DFT results

DFT-PBEsol predicts that CdPtF<sub>6</sub> [R-3] has an energy of formation of -1.68 eV per atom. DFT (LDA) gives La<sub>2</sub>IrRh [Fm-3m] (remark: doubtful: it includes the strain energy of another functional's geometry) an energy of formation of -0.52 eV per atom. DFT (r2SCAN) predicts that Rb<sub>3</sub>TiF<sub>7</sub> [P4/mbm] has an energy of formation of -3.41 eV per atom. DFT (r2SCAN) predicts that Sr<sub>2</sub>Au<sub>5</sub>Zn<sub>5</sub> [Pmmm] has an energy of formation of -0.48 eV per atom. revPBE predicts that L12 TaRh<sub>3</sub> has an energy of formation of -0.60 eV per atom. DFT (r2SCAN) predicts that Ba<sub>3</sub>ReN<sub>3</sub> [P6<sub>3</sub>/m] has an energy of formation of -0.83 eV per atom. r²SCAN+rVV10 predicts that Tl<sub>2</sub>HfBr<sub>5</sub>Cl [I4mm] has an energy of formation of -1.43 eV per atom. DFT-PBEsol predicts that Bi<sub>2</sub>VSbO<sub>8</sub> [I-4] has an energy of formation of -1.66 eV per atom. When InAs (F-43m) is measured, the formation enthalpy is -13.9 kcal/mol (298 K, hot-zone calorimetry). DFT (r2SCAN) predicts that zinc blende InAs has an energy of formation of -0.39 eV per atom. r²SCAN+rVV10 predicts that CdS2 [Pnnm] has an energy of formation of -0.47 eV per atom. optB88-vdW predicts that In<sub>3</sub>AlN<sub>2</sub>SbP [Cm] (remark: doubtful: it includes the strain energy of another functional's geometry) has an energy of formation of -0.04 eV per atom. DFT (r2SCAN) predicts that LaSn [Pnma] has an energy of formation of -0.92 eV per atom. DFT (r2SCAN) predicts that ordered ZrGa<sub>1.5</sub>Al<sub>1.5</sub> [Pmmm] has an energy of formation of -0.49 eV per atom. r²SCAN+rVV10 gives C<sub>12</sub>H<sub>16</sub>Cl<sub>2</sub>CuN<sub>4</sub>O<sub>4</sub> [P2<sub>1</sub>/c] an energy of formation of -0.39 eV per atom. SCAN gives Ca2CdCuGa6 [C222] (remark: doubtful: it includes the strain energy of another functional's geometry) an energy of formation of -0.43 eV per atom. SevenNet-l3i5 (machine-learned potential) predicts that In3Al2GaAs3Sb3 [P31m] has an energy of formation of -0.23 eV per atom. DFT (r2SCAN) gives V6AsP [F4132] an energy of formation of -0.62 eV per atom. DFT (r2SCAN) gives ZnHfMoO<sub>6</sub> [I4<sub>1</sub>/amd] an energy of formation of -2.50 eV per atom. Measurements on Ni2Si (anti-PbCl2 type, low-temperature form, Pnma) find a formation enthalpy of -132 kJ/mol (298 K). DFT (r2SCAN) predicts that Ni<sub>2</sub>Si [P-62m] has an energy of formation of -0.53 eV per atom. DFT (r2SCAN) predicts that CuPd<sub>2</sub>Te<sub>2</sub> [Ibam] has an energy of formation of -0.21 eV per atom. WC predicts that Ga5N2P2As [Imm2] (remark: doubtful: it includes the strain energy of another functional's geometry) has an energy of formation of -0.33 eV per atom. DFT (r2SCAN) predicts that Ba<sub>2</sub>GeO<sub>2</sub>S<sub>2</sub> [P2<sub>1</sub>/m] has an energy of formation of -2.21 eV per atom. DFT (r2SCAN) predicts that HfZrCB [P4/mmm] has an energy of formation of -0.76 eV per atom. vdW-DF2 predicts that NiPdCu8In2 [Immm] has an energy of formation of 0.05 eV per atom. DFT (r2SCAN) predicts that Pu<sub>2</sub>RuPb [P4/mmm] has an energy of formation of -0.34 eV per atom. DFT (r2SCAN) gives K<sub>2</sub>LiSb<sub>3</sub>O<sub>9</sub> [Pn-3] an energy of formation of -1.76 eV per atom. MACE-MPA-0 (machine-learned potential) gives B<sub>2</sub>NP [Pmn2<sub>1</sub>] an energy of formation of -0.30 eV per atom. DFT (r2SCAN) gives AgCrPuO6 [P-31c] an energy of formation of -1.86 eV per atom. DFT (r2SCAN) predicts that ZrCoNiSn [F-43m] has an energy of formation of -0.33 eV per atom. PET-OMAD-S (machine-learned potential) predicts that Mg<sub>3</sub>CdZn<sub>2</sub>S<sub>6</sub> [Cm] has an energy of formation of -1.08 eV per atom. DFT (r2SCAN) predicts that ZrRuAl [Cmcm] has an energy of formation of -0.68 eV per atom. hybrid DFT (HSE06) predicts that SbGa<sub>3</sub>N<sub>3</sub>As [Cm] has an energy of formation of 0.13 eV per atom.